Simulation summary

BaB6 (barium hexaboride) (Pm-3m) | DFT-r2SCAN | unit cell volume: 77.72 Å³ | number of formula units Z: 1
GaB5N5As (P3m1) | GFN1-xTB (tight binding) | unit cell volume: 113.9 Å³ | number of atoms in the cell: 12
Pd6Si2Ge (P-6) | DFT-PBEsol | unit cell volume (Z = 1): 127.7 Å³
KB4O6F (R3) | DFT-r2SCAN | cell volume V (hexagonal axes): 601.2 Å³ | number of atoms in the cell: 36
SbTeI (R3m) | r2SCAN+rVV10 | unit-cell volume (hexagonal axes, 9 atoms): 331.5 Å³
CsHg2Bi (Pnma) | DFT-r2SCAN | unit cell volume (Z = 4): 584.3 Å³ | volume per atom: 36.52 Å³
Mg2MoN3 (Cmcm) | DFT-r2SCAN | cell volume V: 281.0 Å³ | number of atoms in the cell: 24
Rh2In2Sn (P3m1) | DFT-r2SCAN | unit cell volume: 95.90 Å³ | number of formula units Z: 1